We ran DFT-PBE on V2CO [R-3m] and found that its magnetic moment is 0.00 μB per formula unit. When WNb3Se2S6 [Imm2] is calculated with r2SCAN+rVV10, the magnetic moment is 1.87 μB per formula unit. We ran rVV10 on the molybdenum indium gallium oxide Mo2InGaO6 [Pm] (remark: another spin order may be lower) and found that its magnetic moment is 3.99 μB per formula unit. We ran PBEsol+SOC on the hafnium zirconium vanadium oxide Hf2ZrVO8 [P-42m] (remark: another spin order may be lower) and found that its magnetic moment is 1.00 μB per formula unit. When Ca3Li2Si2B12 [I4/mmm] is calculated with DFT-r2SCAN, the magnetic moment is 0.00 μB per formula unit. When PbBrCl [Pnma] is calculated with HSEsol, the magnetic moment is 0.00 μB per formula unit. When In2Sr2SeS4 [P-3m1] is calculated with HSE06+D3, the magnetic moment is 0.00 μB per formula unit. We ran MGGAC on the rhenium iron germanide ReFeGe [P63/mmc] (remark: another spin order may be lower) and found that its magnetic moment is 3.06 μB per formula unit. When TiMgON [P4/mmm] is calculated with DFT-r2SCAN, the magnetic moment is 0.00 μB per formula unit. We ran DFT-r2SCAN on GdSc3(BO3)4 [P-1] and found that its magnetic moment is 7.0 μB per formula unit. When Cu2Ni3S4 [R-3m] is calculated with r2SCAN+rVV10 (remark: the magnetic order is undecided), the magnetic moment is 0.00 μB per formula unit. When FePt intermetallic [Pmma] is calculated with DFT (LDA), the magnetic moment is 0.00 μB per formula unit. When the titanium silicide Ti2Si3 [Fmmm] is calculated with DFT-r2SCAN, the magnetic moment is 0.00 μB per formula unit. We ran DFT-PBEsol on CrAl3 intermetallic [I4/mmm] and found that its magnetic moment is 0.00 μB per formula unit. We ran DFT-PBEsol on Fe2Al intermetallic [I4/mmm] (remark: doubtful: it relaxed to a cell whose proportions differ from the given one's by over 8%) and found that its magnetic moment is 3.52 μB per formula unit. When Sr2LaTa3O11 [Immm] is calculated with DFT-HSE06, the magnetic moment is 0.00 μB per formula unit.